Within GGA-PBE, HgZn7SeTe7 [Pm] is found to have a volume of the unit cell of 473.9 Å³ and a number of formula units Z of 1.

Within GGA-PBEsol, In2GaScN4 [Amm2] is found to have a unit cell volume (16 atoms) of 225.4 Å³.

IrTi [No. 123] was studied in r²SCAN, where its unit cell volume (Z = 1) equals 29.84 Å³ and its volume per atom equals 14.92 Å³.

NaTl-type AlLi was studied in optB86b-vdW, where its unit cell volume (Z = 8) equals 255.5 Å³.

Ge2Ga2Se5 [No. 164] was studied in DFT-LDA, where its cell volume (9 atoms) equals 186.7 Å³.

Within HSE, ilmenite-type MgSnO3 [R-3] is found to have a unit cell volume (hexagonal axes, Z = 6) of 337.5 Å³.

Within r²SCAN, Au3Ca2Si [No. 25] is found to have a unit cell volume (6 atoms) of 130.8 Å³ and a volume per atom of 21.79 Å³.

ZrNb2CN2 [I4mm] was studied in GGA-PBEsol, where its unit-cell volume equals 134.1 Å³ and its number of formula units Z equals 2.

CoO2 [No. 122] was studied in r²SCAN, where its cell volume V (12 atoms) equals 225.8 Å³.

Within r²SCAN, CaO2 [Cmce] is found to have a volume of the unit cell of 150.6 Å³ and a number of atoms in the cell of 12.

Within r²SCAN, CuAgS [No. 62] is found to have a unit-cell volume (12 atoms) of 213.5 Å³.

SnZnMgO4 [No. 74] was studied in WC, where its unit cell volume equals 328.1 Å³ and its number of atoms in the cell equals 28.